Task: estimate the DFT-HSE06 result for SrAuSF [P4/nmm].
Answer: unit-cell volume (Z = 2) 150.5 Å³ and volume per atom 18.82 Å³

Task: estimate the DFT-r2SCAN result for SnGe2 [Imm2, orthorhombic].
Answer: unit-cell volume 320.5 Å³ and number of formula units Z 4

Q: What does DFT-PBEsol give for GeSi7 [P-43m, cubic]?
A: The unit-cell volume is 163.5 Å³ and the number of atoms in the cell is 8.

Task: estimate the DFT-PBEsol result for Zr2N [P42/mnm].
Answer: unit-cell volume 94.32 Å³ and number of atoms in the cell 6

Task: estimate the DFT-PBEsol result for Cu2InGaW4O16 [C2, monoclinic].
Answer: unit-cell volume 532.3 Å³ and number of formula units Z 2

Q: What does SevenNet-0 (machine-learned potential) give for CuSe2F [C2221, orthorhombic] (remark: doubtful: it relaxed to a cell whose proportions differ from the given one's by over 8%)?
A: The unit-cell volume (Z = 4) is 304.9 Å³ and the volume per atom is 19.06 Å³.

Q: What does DFT-PBEsol give for In5GaAl4Sb10 [Pm, monoclinic]?
A: The unit-cell volume is 636.0 Å³, the number of formula units Z is 1 and the volume per atom is 31.80 Å³.

Task: estimate the DFT-r2SCAN result for LaRh2Sn [R-3m, rhombohedral].
Answer: unit-cell volume (hexagonal axes, 12 atoms) 259.0 Å³ and volume per atom 21.58 Å³

Task: estimate the DFT-PBEsol result for Zr3TiO8 [Cm, monoclinic].
Answer: unit-cell volume (24 atoms) 335.6 Å³ and volume per atom 13.98 Å³

Task: estimate the DFT-HSE06 result for chalcopyrite silver indium sulfide.
Answer: unit-cell volume 397.0 Å³, number of formula units Z 4 and volume per atom 24.81 Å³

Q: What does DFT-r2SCAN give for niobium nitride (NbN) [I41md, tetragonal]?
A: The unit-cell volume is 86.95 Å³ and the number of atoms in the cell is 8.

Q: What does DFT-HSE06 give for MgHgTe2 [Pmn21]?
A: The unit-cell volume is 276.1 Å³ and the number of atoms in the cell is 8.

Task: estimate the DFT-r2SCAN result for hcp magnesium [P63/mmc, hexagonal].
Answer: unit-cell volume (2 atoms) 45.16 Å³

Task: estimate the DFT-r2SCAN result for Zr3Bi [I-4, tetragonal].
Answer: unit-cell volume (32 atoms) 773.1 Å³

Q: What does r2SCAN+rVV10 give for Tl3IrCl6 [P21/c]?
A: The unit-cell volume (20 atoms) is 547.4 Å³.

Task: estimate the SevenNet-l3i5 (machine-learned potential) result for CrFeS2 [P-3m1, trigonal].
Answer: unit-cell volume (Z = 1) 50.29 Å³

Q: What does DFT-r2SCAN give for CsBr2 [C2/m, monoclinic]?
A: The unit-cell volume (Z = 4) is 563.7 Å³.

Q: What does DFT-PBEsol give for Sc3Pd2Ga4 [P-6]?
A: The unit-cell volume is 152.5 Å³, the number of atoms in the cell is 9 and the volume per atom is 16.95 Å³.

Q: What does PET-OMat-S (machine-learned potential) give for RhPt2NiAl4 [Cmmm, orthorhombic]?
A: The unit-cell volume (16 atoms) is 220.0 Å³.

Task: estimate the DFT-r2SCAN result for Au2As2O7 [Imm2, orthorhombic].
Answer: unit-cell volume (Z = 2) 363.2 Å³ and volume per atom 16.51 Å³

Task: estimate the WC result for Cs2Ga2P2O [C2/m].
Answer: unit-cell volume (14 atoms) 340.6 Å³

Task: estimate the DFT-r2SCAN result for TaWSi [Pnma, orthorhombic].
Answer: unit-cell volume (12 atoms) 184.7 Å³

Task: estimate the PET-OMat-S (machine-learned potential) result for gadolinium sesquisulfide (Gd2S3) [Pnma, orthorhombic].
Answer: unit-cell volume (Z = 4) 445.4 Å³

Q: What does DFT-r2SCAN give for magnesium aluminate spinel?
A: The unit-cell volume is 532.8 Å³ and the number of formula units Z is 8.

Q: What does revPBE give for sphalerite zinc telluride?
A: The unit-cell volume is 243.3 Å³ and the number of formula units Z is 4.

Q: What does DFT-r2SCAN give for CaYMg14 [P-6m2, hexagonal]?
A: The unit-cell volume is 392.6 Å³, the number of formula units Z is 1 and the volume per atom is 24.54 Å³.

Q: What does DFT-PBEsol give for Pd2CuZn [C2/m]?
A: The unit-cell volume (8 atoms) is 108.4 Å³.

Task: estimate the revPBE+D3 result for α-MnAs [P63/mmc].
Answer: unit-cell volume 59.16 Å³, number of atoms in the cell 4 and volume per atom 14.79 Å³

Task: estimate the DFT-r2SCAN result for cesium ditungstate (Cs2W2O7) [P21/c, monoclinic].
Answer: unit-cell volume (Z = 2) 374.7 Å³

Q: What does DFT-PBEsol give for LiVCl4 [I41md, tetragonal]?
A: The unit-cell volume is 469.0 Å³ and the number of atoms in the cell is 24.

Q: What does DFT-PBEsol give for ZrGeSi2N4O2 [P1]?
A: The unit-cell volume is 136.7 Å³, the number of formula units Z is 1 and the volume per atom is 13.67 Å³.

Q: What does DFT-r2SCAN give for rhodium ditelluride (RhTe2) [Pa-3, cubic]?
A: The unit-cell volume (12 atoms) is 274.6 Å³.